| formula | space group | method | remark | B/G | vl [km s⁻¹] | shear sound velocity [km s⁻¹] | average sound velocity [km s⁻¹] | Debye temperature θD [K] | minimum phonon thermal conductivity [W/(m K)] |
|---|---|---|---|---|---|---|---|---|---|
| TiTa2Nb2B6 | Cmmm | r2SCAN | metallic, and in good metals electrons carry most of the heat | 1.23 | 7.88 | 4.92 | 5.42 | 735 | 2.0 |
| Sb4Te3 | R-3m | r2SCAN+rVV10 | metallic, and in good metals electrons carry most of the heat | 1.53 | 3.15 | 1.86 | 2.06 | 193 | 0.38 |
| Mg2IrAu | P4/mmm | r2SCAN | metallic, and in good metals electrons carry most of the heat | 2.01 | 4.25 | 2.32 | 2.59 | 307 | 0.78 |
| Cs2HfI6 (cesium hafnium iodide) | Fm-3m | r2SCAN+rVV10 | - | 1.80 | 2.17 | 1.22 | 1.36 | 116 | 0.21 |